According to PET-MAD, anharmonic (SCPH), on a structure that the potential relaxed and DFT didn't, Ti4Rh7Si6 in Im-3m (temperature: 300) has a lowest static frequency in the superlattice at 300 K by SCPH in a learned potential of 49 cm⁻¹, a static frequency of the softest mode that doubles the cell at 300 K by SCPH in a learned potential of 49 cm⁻¹, an anharmonicity σ, with zero-point motion, at 300 K by SCPH in a learned potential of 0.21, a vibrational free energy at 300 K by SCPH in a learned potential of 0.5 meV per atom, a temperature from which it is stable by SCPH in a learned potential of 0.0 K and an anharmonicity σ, without zero-point motion, at 300 K by SCPH in a learned potential of 0.20.